At the r2SCAN level, monoclinic Ti3TlS6 (space group C2/m, monoclinic) shows a density of 3.82 g/cm³, an energy above competing phases of 70 meV/atom, a cohesive energy of 4.74 eV/atom and a states at Fermi level of 0.25 per eV per atom.
According to r2SCAN, tetragonal B4P2NSb (space group P-4m2, tetragonal) has a density of 4.323 g/cm³, a mean distance to the nearest neighbour of 1.915 Å, a lattice constant a of 3.201 Å, a lattice constant c of 9.035 Å and a mean distance from the N site to its 4 nearest neighbours of 1.812 Å.
When HfN (Fm-3m) is measured, the density is 14 g/cm³. At the PBEsol level, hexagonal hafnium nitride (space group P63/mmc, hexagonal) shows a density of 14.00 g/cm³, an energy above competing phases of 21 meV/atom and a states at Fermi level of 0.32 per eV per atom.
According to r2SCAN+rVV10, monoclinic InY3Se5 (space group P21/m, monoclinic) has a density of 5.09 g/cm³, an energy above competing phases of 88 meV/atom and a cohesive energy of 5.05 eV/atom.